{"compound": "trigonal GaBiTeO₆", "space_group": "P312", "method": "r2SCAN+rVV10", "conventional cell volume [Å³]": 114.6, "number of formula units Z": 1}
{"compound": "Zr2TiAl", "space_group": "Fm-3m", "method": "MACE-MPA-0 (machine-learned potential)", "conventional cell volume (Z = 4) [Å³]": 311.5}
{"compound": "monoclinic Al₂InP₃", "space_group": "Cc", "method": "DFT (r2SCAN)", "conventional cell volume (Z = 4) [Å³]": 530.4}
{"compound": "cadmium gallate spinel", "method": "DFT (r2SCAN)", "unit cell volume (Z = 8) [Å³]": 639.1}
{"compound": "orthorhombic Sn₇Ge₃O₂₀", "space_group": "Cmmm", "method": "hybrid DFT (HSE06)", "unit cell volume (60 atoms) [Å³]": 669.0, "volume per atom [Å³]": 11.15}
{"compound": "BaIr2Co", "space_group": "R3m", "method": "r2SCAN+rVV10", "conventional cell volume (hexagonal axes, Z = 3) [Å³]": 271.2}
{"compound": "orthorhombic WVN₂", "space_group": "Imm2", "method": "DFT-PBEsol", "unit cell volume (Z = 2) [Å³]": 74.12, "volume per atom [Å³]": 9.265}
{"compound": "orthorhombic CrLi₅Cl₈", "space_group": "Cmmm", "method": "DFT (r2SCAN)", "unit cell volume (Z = 2) [Å³]": 530.9}
{"compound": "RbAu3S2", "space_group": "C2/m", "method": "DFT (r2SCAN)", "unit cell volume [Å³]": 674.5, "number of formula units Z": 4, "volume per atom [Å³]": 28.11}
{"compound": "orthorhombic Hf₂ZrO₆", "space_group": "C222", "method": "DFT-PBE", "unit cell volume (Z = 2) [Å³]": 455.7}
{"compound": "monoclinic Ni₆PdPtSi₄", "space_group": "Pm", "method": "PET-OMat-S (machine-learned potential)", "volume of the conventional unit cell (Z = 1) [Å³]": 145.6}
{"compound": "triclinic PbLi₃KO₄", "space_group": "P-1", "method": "DFT (r2SCAN)", "volume of the conventional unit cell [Å³]": 221.3, "number of atoms in the cell": 18}
{"compound": "monoclinic Ga₂AlIn₂P₄As", "space_group": "Cm", "method": "DFT (r2SCAN)", "unit cell volume [Å³]": 456.0, "number of formula units Z": 2}
{"compound": "tetragonal SnHgCdGeAs₄", "space_group": "I-4", "method": "PET-MAD-S 1.6 (machine-learned potential)", "volume of the unit cell (16 atoms) [Å³]": 430.0}
{"compound": "tetragonal xenon dichloride (XeCl₂)", "space_group": "I4/mmm", "method": "rVV10", "unit cell volume (Z = 2) [Å³]": 237.0}
{"compound": "tetragonal Rh₂YLi₂", "space_group": "I4/mmm", "method": "DFT (r2SCAN)", "unit cell volume (10 atoms) [Å³]": 166.0, "volume per atom [Å³]": 16.60}
{"compound": "orthorhombic Pb₂YGe", "space_group": "Cmcm", "method": "DFT (LDA)", "volume of the conventional unit cell [Å³]": 401.1, "number of formula units Z": 4}
{"compound": "trigonal Zn₄S₃Se", "space_group": "P3m1", "method": "Stillinger-Weber (force field)", "volume of the conventional unit cell (8 atoms) [Å³]": 164.8, "volume per atom [Å³]": 20.60}
{"compound": "rhombohedral Bi₂CuK₃Cs₂", "space_group": "R3m", "method": "DFT (r2SCAN)", "cell volume (hexagonal axes) [Å³]": 976.7, "number of formula units Z": 3, "volume per atom [Å³]": 40.70}
{"compound": "hexagonal Ag₃Ni₂Ti₃", "space_group": "P-62m", "method": "r2SCAN+rVV10", "conventional cell volume [Å³]": 120.5, "number of atoms in the cell": 8}
{"compound": "monoclinic ZrZn₃O₅", "space_group": "Pc", "method": "DFT (r2SCAN)", "cell volume V (Z = 8) [Å³]": 839.5}
{"compound": "monoclinic TaZrHfTiSe₈", "space_group": "P2/m", "method": "DFT (LDA)", "unit-cell volume (Z = 1) [Å³]": 263.2, "volume per atom [Å³]": 21.93}
{"compound": "CsCl-type FeCo", "method": "EAM (force field)", "unit cell volume (2 atoms) [Å³]": 22.75}
{"compound": "Zr3C2", "space_group": "R-3m", "method": "DFT (r2SCAN)", "cell volume V (hexagonal axes, Z = 3) [Å³]": 235.8}
{"compound": "CsNaHfF6", "space_group": "P-31c", "method": "DFT (r2SCAN)", "cell volume V (18 atoms) [Å³]": 373.5, "volume per atom [Å³]": 20.75}
{"compound": "monoclinic ScGe₂SbS₅", "space_group": "Cm", "method": "hybrid DFT (HSE06)", "conventional cell volume (Z = 2) [Å³]": 426.0}
{"compound": "orthorhombic ZnRh₃Ca₃", "space_group": "Cmcm", "method": "DFT (r2SCAN)", "unit-cell volume [Å³]": 585.5, "number of formula units Z": 4}
{"compound": "trigonal SnGeSb₂Te₂", "space_group": "P3m1", "method": "r2SCAN+rVV10", "unit cell volume [Å³]": 180.8, "number of atoms in the cell": 6}
{"compound": "K2NiF4-type strontium orthotitanate", "method": "revPBE+D3", "conventional cell volume [Å³]": 190.3, "number of atoms in the cell": 14}
{"compound": "cubic GaCuLaSc", "space_group": "F-43m", "method": "DFT-PBEsol", "volume of the conventional unit cell [Å³]": 340.8, "number of atoms in the cell": 16, "volume per atom [Å³]": 21.30}
{"compound": "HfTiSbP", "space_group": "P-6m2", "method": "DFT (r2SCAN)", "cell volume V (8 atoms) [Å³]": 154.3}
{"compound": "trigonal Al₅Si₅C₆N₄", "space_group": "P3m1", "method": "DFT (r2SCAN)", "cell volume [Å³]": 210.8, "number of formula units Z": 1}